Compound	Symmetry	Case	Theory	Remark	Result
O66.67Si33.33 glass	-	Rh_Si center, mean value for the sites sampled	DFT (r2SCAN)	the same calculation in HSE06 failed its lab check; a learned potential made the glass	transition level above valence band (+1/0) 0.89 eV; transition level above valence band (0/-1) 2.90 eV; transition level above valence band (-1/-2) 5.14 eV
triclinic O13Sr5Ti5	#2	-	r2SCAN+U	-	energy above hull 62 meV/atom; density 4.85 g/cm³
orthorhombic As3Ga3In2S3	#25	-	HSE06+SOC	-	undoped Seebeck coefficient (a, 900 K) -161 μV/K; undoped Seebeck coefficient (b, 900 K) -1013 μV/K; undoped Seebeck coefficient (c, 900 K) -729 μV/K
MgCN2	R-3m	+1% uniaxial strain along [0001]	hybrid DFT (HSE06)	-	calculated band gap 5.02 eV
monoclinic Cl6K2TlU	#12	-	r2SCAN+U	-	field gradient Vzz (K) -0.99 ×10²¹ V/m²; field gradient's asymmetry (K) 0.69; quadrupole coupling size (K) 1.44 MHz; highest NQR line (K) 0.778 MHz; field gradient Vzz (Tl) -3.81 ×10²¹ V/m²; field gradient's asymmetry (Tl) 0.71
tetragonal AgGa3La2Zn4	#115	-	DFT (r2SCAN)	-	resistivity times mean free path along worst axis 22.7 ×10⁻¹⁶ Ω m²
monoclinic As2Co3O8	#14	-	r2SCAN+U	-	bulk modulus 123 GPa
413 MAX phase AlTi4N3(0001)/orthorhombic LaInO3(110) interface	-	-	r2SCAN+rVV10	-	shortest distance across 2.00 Å; interface dipole 1.08 eV
hexagonal CCaNi3Rh	#191	-	r2SCAN+rVV10	-	bulk modulus 169 GPa
tetragonal BiNa3S4	#121	at the lattice parameters of Ag3BiS4	DFT (r2SCAN)	-	lowest optical phonon at the zone centre (negative if imaginary) -46.08 cm⁻¹
hexagonal AuScSn	#187	-	hybrid DFT (HSE06)	doubtful: it includes the strain energy of another functional's geometry	formation energy -0.66 eV/atom
monoclinic TbAg(C2O4)(SO4)·H2O	#12	-	r2SCAN+rVV10	4f levels left out	energy above hull 54 meV/atom; density 4.14 g/cm³